| crystal | symmetry | theory | remark | result |
|---|---|---|---|---|
| Ti$_2$PtAl$_3$ | P6$_3$/mmc, No. 194 | EAM (force field) | doubtful: it relaxed to a cell whose proportions differ from the given one's by over 8% | cell volume V 199.0 Å³; number of atoms in the cell 12 |
| orthorhombic Ti2CuB2 | #65 | HISS+SOC | - | cell volume V 106.3 Å³; number of atoms in the cell 10 |
| Ta$_2$VMo$_3$ | P4/mmm, No. 123 | DFT (PBEsol) | - | cell volume V 93.48 Å³; number of atoms in the cell 6 |
| PbGeCSi | P3m1, No. 156 | DFT (PBEsol) | - | cell volume V 78.58 Å³; number of atoms in the cell 4; volume per atom 19.64 Å³ |